formula, symmetry, method, upper edge divided by lower edge of the lowest-frequency gap in the phonon spectrum computed with a machine-learning force field (1 without a gap), ZPE (MLIP) [meV per atom], vibrational contribution to the entropy at T = 298 K (ML potential) [J/(mol K)]
Ag3 S4 Sb1, "R3c, No. 161", "a learned potential, harmonic, on a structure that the potential relaxed and DFT didn't", 1.16, 31.6, 312.0